- SrFeGaP (space group P4/nmm): r2SCAN net moment per formula unit 0.00 μB